Computed values

r2SCAN meta-GGA gives trigonal ordered Ge₀.₇₅Si₀.₂₅ [#156] a unit cell volume (12 atoms) of 265.6 Å³ and a volume per atom of 22.13 Å³. r2SCAN meta-GGA gives orthorhombic CoPtSi₄Y₂ [#38] a unit cell volume (16 atoms) of 272.6 Å³. rVV10 gives triclinic C₇H₇NO₃Te [#2] a unit cell volume (38 atoms) of 405.4 Å³. DFT (PBE) predicts that rhombohedral lanthanum aluminate [#167] has a unit cell volume (hexagonal axes) of 335.7 Å³, a number of formula units Z of 6 and a volume per atom of 11.19 Å³. DFT (PBEsol) predicts that CeCoSb2 [P4/nmm] has a unit cell volume (8 atoms) of 174.3 Å³ and a volume per atom of 21.78 Å³. r2SCAN meta-GGA predicts that Li2WO4 [I-42d] has a unit cell volume of 351.1 Å³ and a number of atoms in the cell of 28. r2SCAN meta-GGA gives hexagonal Bi₂Ca₃Sb [#193] a unit cell volume of 409.7 Å³, a number of formula units Z of 2 and a volume per atom of 34.14 Å³. DFT (PBEsol) predicts that monoclinic Ge₄Si₄TaW₃ [#8] has a unit cell volume of 344.6 Å³ and a number of formula units Z of 2. DFT (PBEsol) gives orthorhombic AsB₅N₃P [#44] a unit cell volume of 165.4 Å³, a number of atoms in the cell of 20 and a volume per atom of 8.269 Å³. r2SCAN meta-GGA predicts that BaGa2Si2 [Cmcm] has a unit cell volume (Z = 4) of 458.6 Å³ and a volume per atom of 22.93 Å³. r2SCAN meta-GGA gives tetragonal PtRhTi₂ [#123] a unit cell volume of 60.92 Å³ and a number of atoms in the cell of 4. r2SCAN meta-GGA predicts that tetragonal Fe₂O₆SrTi [#123] has a unit cell volume of 107.4 Å³ and a number of atoms in the cell of 10. r2SCAN meta-GGA gives Ba3Rh2HfO9 [P-3m1] a unit cell volume (Z = 1) of 200.2 Å³ and a volume per atom of 13.35 Å³. BEEF-vdW gives monoclinic HfSSe₃Sn [#6] a unit cell volume of 171.2 Å³ and a number of atoms in the cell of 6. r2SCAN meta-GGA gives orthorhombic Ga₄NiPdTi₂ [#38] a unit cell volume of 238.5 Å³ and a number of atoms in the cell of 16. HSE06 hybrid DFT predicts that Ni3Sn-type lanthanum trialuminide [#194] has a unit cell volume (8 atoms) of 177.0 Å³ and a volume per atom of 22.12 Å³. PET-OMAD-S (machine-learned potential) predicts that rhombohedral AgBaZn₂ [#160] has a unit cell volume (hexagonal axes) of 295.5 Å³, a number of atoms in the cell of 12 and a volume per atom of 24.63 Å³. r²SCAN+SOC predicts that orthorhombic B₃CV₆ [#38] has a unit cell volume of 191.1 Å³ and a number of formula units Z of 2. HSE06 hybrid DFT gives monoclinic HfN₄Nb₃O₈TaTi [#4] a unit cell volume of 380.5 Å³ and a number of formula units Z of 2. rev-vdW-DF2 predicts that hexagonal MoSe₂Te₂V [#187] has a unit cell volume of 136.0 Å³ and a number of formula units Z of 1. DFT-LDA gives MgPb4SSe4 [I4mm] a unit cell volume (Z = 2) of 509.1 Å³. DFT-LDA predicts that tetragonal Ag₂InSe₄Y [#82] has a unit cell volume of 437.9 Å³ and a number of formula units Z of 2. r²SCAN+U gives orthorhombic F₄Fe₂O [#38] a unit cell volume (Z = 2) of 187.2 Å³. MACE-MPA-0 (machine-learned potential) predicts that tetragonal InN₄Sc₂Y [#123] has a unit cell volume of 102.4 Å³ and a number of atoms in the cell of 8.